Se2 Si1 Te1 Y4 in P2/m
functional: r²SCAN+rVV10
elastic modulus c46: 22.2 GPa

titanium diselenide in R-3m
functional: r²SCAN+rVV10
elastic modulus c11: 113 GPa
elastic modulus c12: 25.2 GPa
elastic modulus c13: 10.1 GPa
elastic modulus c33: 39.1 GPa
elastic modulus c44: 4.5 GPa
elastic modulus c14: -1.1 GPa

B2 V1 W1 in Pmc21
functional: r2SCAN
elastic modulus c44: 199 GPa
elastic modulus c55: 288 GPa
elastic modulus c66: 232 GPa

As1 Mg1 P1 Sn1 in Cc
functional: r²SCAN+rVV10
elastic modulus c44: 38.0 GPa
elastic modulus c55: 37.9 GPa
elastic modulus c66: 17.9 GPa
elastic modulus c15: -0.4 GPa
elastic modulus c25: 0.2 GPa
elastic modulus c35: -0.6 GPa

Al1 Ca1 Zn3 in I4mm
functional: r2SCAN
elastic modulus c11: 102 GPa
elastic modulus c12: 27.1 GPa
elastic modulus c13: 52.0 GPa
elastic modulus c33: 93.3 GPa
elastic modulus c44: 26.6 GPa
elastic modulus c66: 27.5 GPa

LaCo3O6 in C2/m
functional: r²SCAN+U
elastic modulus c44: 51.8 GPa
elastic modulus c55: 54.0 GPa
elastic modulus c66: 120 GPa
elastic modulus c15: -25.2 GPa
elastic modulus c25: 27.5 GPa
elastic modulus c35: 1.8 GPa

Sr2HfTaO6 in Fm-3m
functional: r2SCAN
elastic modulus c11: 385 GPa
elastic modulus c12: 87.3 GPa
elastic modulus c44: 64.3 GPa

Ga1 O1 Sc4 Si1 in Cmcm
functional: r2SCAN
elastic modulus c44: 44.1 GPa
elastic modulus c55: 79.6 GPa
elastic modulus c66: 43.8 GPa

In1 Nb4 Rh5 in P4/mmm
functional: r2SCAN
elastic modulus c11: 352 GPa
elastic modulus c12: 130 GPa
elastic modulus c13: 170 GPa
elastic modulus c33: 340 GPa
elastic modulus c44: 104 GPa
elastic modulus c66: 43.3 GPa

CaB8O11(OH)4 in P21
functional: r2SCAN
elastic modulus c44: 53.2 GPa
elastic modulus c55: 33.4 GPa
elastic modulus c66: 12.6 GPa
elastic modulus c15: -3.7 GPa
elastic modulus c25: -8.8 GPa
elastic modulus c35: -3.6 GPa

C11H6O4 in P-1
functional: r²SCAN+rVV10
elastic modulus c44: 11.0 GPa
elastic modulus c55: 9.9 GPa
elastic modulus c66: 6.9 GPa
elastic modulus c14: -2.4 GPa
elastic modulus c15: -4.7 GPa
elastic modulus c16: -1.1 GPa

Ba8 Ga2 Pt1 in C2/m
functional: r²SCAN+rVV10
elastic modulus c46: 0.6 GPa

Al4 Ba2 Cu1 Pd1 in Amm2
functional: r2SCAN
elastic modulus c11: 102 GPa
elastic modulus c12: 32.6 GPa
elastic modulus c13: 28.3 GPa
elastic modulus c22: 117 GPa
elastic modulus c23: 29.7 GPa
elastic modulus c33: 74.3 GPa

Cu4 Mg1 Y1 in F-43m
functional: r2SCAN
elastic modulus c11: 156 GPa
elastic modulus c12: 76.3 GPa
elastic modulus c44: 56.9 GPa

La1 Te5 Y4 in Immm
functional: r²SCAN+rVV10
elastic modulus c11: 101 GPa
elastic modulus c12: 15.6 GPa
elastic modulus c13: 82.3 GPa
elastic modulus c22: 169 GPa
elastic modulus c23: 15.7 GPa
elastic modulus c33: 104 GPa

RuIrZn6 in Pmm2
functional: r2SCAN
remark: elastically unstable
elastic modulus c11: 269 GPa
elastic modulus c12: 97.4 GPa
elastic modulus c13: 117 GPa
elastic modulus c22: 270 GPa
elastic modulus c23: 98.8 GPa
elastic modulus c33: 222 GPa

Zn2Ga5Al2 in P-1
functional: r2SCAN
elastic modulus c24: 1.2 GPa
elastic modulus c25: 1.8 GPa
elastic modulus c26: 5.6 GPa
elastic modulus c34: -6.5 GPa
elastic modulus c35: -5.9 GPa
elastic modulus c36: 3.3 GPa

Ir1 Ru3 Ti4 in Pmmm
functional: r2SCAN
elastic modulus c44: 155 GPa
elastic modulus c55: 98.9 GPa
elastic modulus c66: 99.1 GPa

Mn1 Pd4 in I4/m
functional: r2SCAN
elastic modulus c11: 223 GPa
elastic modulus c12: 128 GPa
elastic modulus c13: 147 GPa
elastic modulus c33: 203 GPa
elastic modulus c44: 85.2 GPa
elastic modulus c66: 65.1 GPa

Cu1 O9 Se3 in Cc
functional: r2SCAN
elastic modulus c11: 46.8 GPa
elastic modulus c12: 2.0 GPa
elastic modulus c13: 0.8 GPa
elastic modulus c22: 38.1 GPa
elastic modulus c23: 15.0 GPa
elastic modulus c33: 23.0 GPa

Ga4 Ir3 in R-3m
functional: r2SCAN
elastic modulus c11: 311 GPa
elastic modulus c12: 157 GPa
elastic modulus c13: 145 GPa
elastic modulus c33: 296 GPa
elastic modulus c44: 43.6 GPa
elastic modulus c14: -1.6 GPa

Ag1 Li2 Pb1 in F-43m
functional: r2SCAN
elastic modulus c11: 53.0 GPa
elastic modulus c12: 41.0 GPa
elastic modulus c44: 37.3 GPa

B1 Pd2 Rh1 Y1 in P4/mmm
functional: r2SCAN
elastic modulus c11: 235 GPa
elastic modulus c12: 141 GPa
elastic modulus c13: 115 GPa
elastic modulus c33: 295 GPa
elastic modulus c44: 12.9 GPa
elastic modulus c66: 9.3 GPa

Fe1 Mg1 O8 P2 Sr1 in P-1
functional: r²SCAN+U
elastic modulus c24: -2.4 GPa
elastic modulus c25: 5.1 GPa
elastic modulus c26: 8.3 GPa
elastic modulus c34: 5.5 GPa
elastic modulus c35: 14.9 GPa
elastic modulus c36: 3.2 GPa